## AgPO₃ (P2₁/c), Li in an interstitial position, in the growth regime where the defect forms most readily
r2SCAN with HSE06 band edges results
remark: further charges may be stable
formation energy in the +1 charge state with the Fermi level at the valence band maximum: -0.66 eV
formation energy in the 0 charge state with the Fermi level at the valence band maximum: 2.48 eV

## BaSnS₃ (Pnma), F substitutional on S, 4c site (0.21, 0.25, 0.79), most favorable growth conditions for this defect
r2SCAN+rVV10 with HSE06 band edges results
formation energy in the +1 charge state with the Fermi level at the valence band maximum: -0.14 eV
formation energy in the -1 charge state with the Fermi level at the valence band maximum: 2.95 eV

## GaAl3N4 (Pm), Si on Al's site, site 1b at 1.0 0.5 0.5, in the growth that favours it most
r2SCAN with HSE06 band edges results
formation energy in the +1 charge state with the Fermi level at the valence band maximum: -2.70 eV
formation energy in the 0 charge state with the Fermi level at the valence band maximum: 2.18 eV

## SrLa₂O₄ (Fd3̄m), interstitial Sr, in the growth regime where the defect forms most readily
r2SCAN with HSE06 band edges results
remark: further charges may be stable
formation energy in the +2 charge state with the Fermi level at the valence band maximum: -6.49 eV

## ScTaO₄ (Pnc2), Sc vacancy, in the growth regime where the defect forms most readily
r2SCAN with HSE06 band edges results
remark: further charges may be stable
formation energy in the +2 charge state with the Fermi level at the valence band maximum: 3.31 eV
formation energy in the +1 charge state with the Fermi level at the valence band maximum: 4.46 eV
formation energy in the 0 charge state with the Fermi level at the valence band maximum: 5.53 eV
formation energy in the -1 charge state with the Fermi level at the valence band maximum: 7.25 eV
formation energy in the -3 charge state with the Fermi level at the valence band maximum: 10.46 eV

## chalcopyrite LiAlTe₂, Mg substitutional on Li, in the growth regime where the defect forms most readily
r2SCAN+rVV10 with HSE06 band edges results
formation energy in the +1 charge state with the Fermi level at the valence band maximum: -1.27 eV
formation energy in the -1 charge state with the Fermi level at the valence band maximum: 4.06 eV

## chalcopyrite CdSnAs₂ (I4̄2d), H in an interstitial position, in the growth regime where the defect forms most readily
r2SCAN+rVV10 with HSE06 band edges results
formation energy in the +1 charge state with the Fermi level at the valence band maximum: 1.04 eV
formation energy in the 0 charge state with the Fermi level at the valence band maximum: 1.31 eV

## RbYO₂ (R3̄m), Rb vacancy, in the growth regime where the defect forms most readily
r2SCAN with HSE06 band edges results
remark: further charges may be stable
formation energy in the 0 charge state with the Fermi level at the valence band maximum: 1.45 eV
formation energy in the -1 charge state with the Fermi level at the valence band maximum: 2.33 eV

## skippenite (Bi₂TeSe₂), Ni substitutional on Bi, in the growth regime where the defect forms most readily
r2SCAN+rVV10 with HSE06 band edges results
remark: further charges may be stable
formation energy in the +1 charge state with the Fermi level at the valence band maximum: 1.05 eV
formation energy in the 0 charge state with the Fermi level at the valence band maximum: 1.28 eV
formation energy in the -1 charge state with the Fermi level at the valence band maximum: 1.47 eV
formation energy in the -2 charge state with the Fermi level at the valence band maximum: 2.72 eV
formation energy in the -3 charge state with the Fermi level at the valence band maximum: 3.74 eV

## Ca₃Al₂P₄ (C2/c), La substitutional on Ca, 8f site at (0.12, 0.37, 0.97), most favorable growth conditions for the defect
r2SCAN with HSE06 band edges results
remark: further charges may be stable
formation energy in the +1 charge state with the Fermi level at the valence band maximum: -0.59 eV
formation energy in the -1 charge state with the Fermi level at the valence band maximum: 2.99 eV
formation energy in the -2 charge state with the Fermi level at the valence band maximum: 5.19 eV

## PtO₂N₂ (R3̄m), F substitutional on O, chemical potentials set by the host's decomposition products
r2SCAN+rVV10 with HSE06 band edges results
formation energy in the +1 charge state with the Fermi level at the valence band maximum: -0.33 eV
formation energy in the 0 charge state with the Fermi level at the valence band maximum: 1.08 eV
formation energy in the -1 charge state with the Fermi level at the valence band maximum: 3.69 eV

## K₂LiAlH₆ (R3̄m), Si substitutional on Al, 3b site (0, 0, 0.5), in equilibrium with the compound's decomposition products
r2SCAN with HSE06 band edges results
formation energy in the +1 charge state with the Fermi level at the valence band maximum: -0.74 eV
formation energy in the 0 charge state with the Fermi level at the valence band maximum: 2.85 eV

## SrLaGa₃O₇ (Cmm2), H in an interstitial position, in the growth regime where the defect forms most readily
r2SCAN with HSE06 band edges results
formation energy in the +1 charge state with the Fermi level at the valence band maximum: -2.25 eV
formation energy in the -1 charge state with the Fermi level at the valence band maximum: 5.13 eV

## scheelite-type SrMoO₄ (I4₁/a), F substitutional on O, in the growth regime where the defect forms most readily
r2SCAN with HSE06 band edges results
formation energy in the +1 charge state with the Fermi level at the valence band maximum: -2.31 eV
formation energy in the 0 charge state with the Fermi level at the valence band maximum: 1.45 eV

## CoBO₃ (R3̄c), Co vacancy, chemical potentials set by the host's decomposition products
r2SCAN with HSE06 band edges results
formation energy in the -3 charge state with the Fermi level at the valence band maximum: 10.94 eV

## chalcostibite-type CuSbSe₂, Cu vacancy, in the growth regime where the defect forms most readily
r2SCAN+rVV10 with HSE06 band edges results
formation energy in the 0 charge state with the Fermi level at the valence band maximum: 0.54 eV
formation energy in the -1 charge state with the Fermi level at the valence band maximum: 0.56 eV

## AgGaSiS₄ (I4̄), N substitutional on S, in the growth regime where the defect forms most readily
r2SCAN with HSE06 band edges results
remark: further charges may be stable
formation energy in the +2 charge state with the Fermi level at the valence band maximum: 3.29 eV
formation energy in the +1 charge state with the Fermi level at the valence band maximum: 3.71 eV
formation energy in the 0 charge state with the Fermi level at the valence band maximum: 2.89 eV
formation energy in the -1 charge state with the Fermi level at the valence band maximum: 3.84 eV

## post-perovskite MgGeO₃, Cr substitutional on Mg, in the growth regime where the defect forms most readily
r2SCAN with HSE06 band edges results
remark: further charges may be stable
formation energy in the +4 charge state with the Fermi level at the valence band maximum: -3.87 eV
formation energy in the +3 charge state with the Fermi level at the valence band maximum: -3.92 eV
formation energy in the +2 charge state with the Fermi level at the valence band maximum: -3.44 eV
formation energy in the +1 charge state with the Fermi level at the valence band maximum: -2.46 eV
formation energy in the 0 charge state with the Fermi level at the valence band maximum: 1.49 eV

## Sm3Au3Bi4 (I-43d), O on Bi's site, in the growth that favours it most
r2SCAN+rVV10 with HSE06 band edges results
remark: further charges may be stable
formation energy in the +1 charge state with the Fermi level at the valence band maximum: 3.65 eV
formation energy in the 0 charge state with the Fermi level at the valence band maximum: 3.99 eV
formation energy in the -1 charge state with the Fermi level at the valence band maximum: 4.22 eV
formation energy in the -2 charge state with the Fermi level at the valence band maximum: 4.82 eV
formation energy in the -3 charge state with the Fermi level at the valence band maximum: 5.50 eV

## BiRhSe (P2₁3), I substitutional on Se, in the growth regime where the defect forms most readily
r2SCAN with HSE06 band edges results
remark: further charges may be stable
formation energy in the +1 charge state with the Fermi level at the valence band maximum: 0.75 eV
formation energy in the 0 charge state with the Fermi level at the valence band maximum: 1.43 eV

## Y₆WO₁₂ (R3̄), F substitutional on O, 18f site at (0.03, 0.22, 0.4), most favorable growth conditions for the defect
r2SCAN with HSE06 band edges results
formation energy in the +1 charge state with the Fermi level at the valence band maximum: -3.00 eV
formation energy in the 0 charge state with the Fermi level at the valence band maximum: 0.73 eV

## BaZrN₂ (P4/nmm), Ho substitutional on Ba, in the growth regime where the defect forms most readily
r2SCAN with HSE06 band edges results
remark: further charges may be stable
formation energy in the 0 charge state with the Fermi level at the valence band maximum: 1.71 eV

## Zn₃Te₂Se (Cc), Al substitutional on Zn, 4a position (0, 0.08, 0), optimal growth conditions for forming this defect
r2SCAN+rVV10 with HSE06 band edges results
formation energy in the +1 charge state with the Fermi level at the valence band maximum: -0.81 eV
formation energy in the 0 charge state with the Fermi level at the valence band maximum: 1.40 eV
formation energy in the -1 charge state with the Fermi level at the valence band maximum: 3.80 eV

## BiScS₃ (P2₁/m), S antisite on the Bi site, in the growth regime where the defect forms most readily
r2SCAN+rVV10 with HSE06 band edges results
formation energy in the +1 charge state with the Fermi level at the valence band maximum: 0.44 eV
formation energy in the 0 charge state with the Fermi level at the valence band maximum: 1.09 eV
formation energy in the -1 charge state with the Fermi level at the valence band maximum: 1.77 eV